{"compound": "trigonal CsPt2In3", "space_group": "P-3m1", "method": "r2SCAN+rVV10", "magnetic moment per atom [Bohr magnetons per atom]": 0.00}
{"compound": "monoclinic Ba7Sc7F34", "space_group": "C2/m", "method": "DFT-r2SCAN", "magnetic moment per atom [Bohr magnetons per atom]": 0.02}
{"compound": "Ti3Ni12Al", "space_group": "P4/mmm", "method": "DFT-r2SCAN", "magnetic moment per atom [Bohr magnetons per atom]": 0.02}
{"compound": "MnPt4Fe5", "space_group": "P4/m", "method": "N12", "magnetic moment per atom [Bohr magnetons per atom]": 1.84}
{"compound": "tetragonal FeCo2In", "space_group": "P4/mmm", "method": "DFT-PBEsol", "magnetic moment per atom [Bohr magnetons per atom]": 1.27}
{"compound": "triclinic Bi4O7", "space_group": "P-1", "method": "DFT-r2SCAN", "magnetic moment per atom [Bohr magnetons per atom]": 0.00}
{"compound": "cubic Ru3Al", "space_group": "Fm-3m", "method": "DFT-PBEsol", "magnetic moment per atom [Bohr magnetons per atom]": 0.31}
{"compound": "MnNi6", "space_group": "C2/m", "method": "DFT-HSE06", "magnetic moment per atom [Bohr magnetons per atom]": 1.26}